Simulation summary

With r2SCAN+rVV10, we obtain for rhombohedral WMoO$_4$ (R3m) a wavenumber of the lowest-lying optical phonon at the Brillouin zone centre (negative if imaginary) of 29.64 cm⁻¹.

Calculations on rhombohedral LaPd$_2$In (R$\bar{3}$m) with PET-OMAD-S (machine-learned potential) yield a wavenumber of the lowest-lying optical phonon at the Brillouin zone centre (negative if imaginary) of 58.00 cm⁻¹.

With HSE06+D3(BJ), we obtain for Sc2B (P-3m1) a wavenumber of the lowest-lying optical phonon at the Brillouin zone centre (negative if imaginary) of 209.5 cm⁻¹.

With MACE-MPA-0 (machine-learned potential), we obtain for orthorhombic NiAg$_5$ (Cmmm) (+1.5% biaxial strain in the (001) plane, other dimensions held) a wavenumber of the lowest-lying optical phonon at the Brillouin zone centre (negative if imaginary) of 78.57 cm⁻¹.

With PET-MAD-S 1.6 (machine-learned potential), we obtain for tetragonal VWRh$_6$ (P4/mmm) a wavenumber of the lowest-lying optical phonon at the Brillouin zone centre (negative if imaginary) of 106.7 cm⁻¹.

Calculations on cubic Ba$_2$GaNbO$_6$ (Fm$\bar{3}$m) (+3% biaxial strain in the (111) plane) with r2SCAN+D3(BJ)-ATM yield a wavenumber of the lowest-lying optical phonon at the Brillouin zone centre (negative if imaginary) of 114.4 cm⁻¹, an average high-frequency dielectric constant of 4.752, a long-wavelength refractive index n$_∞$ averaged over polarisation directions of 2.180 and an extraordinary minus ordinary refractive index of -0.025.

Calculations on hexagonal VCrIr$_3$Mn$_3$ (P$\bar{6}$m2) (-1% uniaxial strain along [11-20]) with r²SCAN yield a wavenumber of the lowest-lying optical phonon at the Brillouin zone centre (negative if imaginary) of -67.26 cm⁻¹.

Calculations on cubic NiAlP (F$\bar{4}$3m) with PET-OMat-S (machine-learned potential) yield a wavenumber of the lowest-lying optical phonon at the Brillouin zone centre (negative if imaginary) of 247.7 cm⁻¹.

Calculations on orthorhombic In$_2$BiSbS$_6$ (Pmn2$_1$) (+0.75% biaxial strain in the (100) plane) with HSE06 yield a wavenumber of the lowest-lying optical phonon at the Brillouin zone centre (negative if imaginary) of 19.45 cm⁻¹.

With r²SCAN, we obtain for orthorhombic BaIn$_2$ (Imma) (+1.5% biaxial strain in the (001) plane) a wavenumber of the lowest-lying optical phonon at the Brillouin zone centre (negative if imaginary) of 58.81 cm⁻¹.

Calculations on hexagonal ScAlCO (P6$_3$mc) (+1.6% uniaxial strain along [1-100]) with PBEsol yield a wavenumber of the lowest-lying optical phonon at the Brillouin zone centre (negative if imaginary) of 122.1 cm⁻¹, an orientation-averaged phonon thermal conductivity at 300 K of 22.32 W m-1 K-1, a κ$_{ph}$(300 K) perpendicular to the c axis of 23.86 W m-1 K-1, a κ$_L$,c(300 K) of 19.24 W m-1 K-1 and a lattice thermal conductivity (κ$_{xx}$ + κ$_{yy}$ + κ$_{zz}$)/3 at 300 K with one isotope per element of 22.33 W m-1 K-1.

With rVV10, we obtain for tetragonal O (oxygen) (P4$_2$/mnm) a wavenumber of the lowest-lying optical phonon at the Brillouin zone centre (negative if imaginary) of -30.82 cm⁻¹.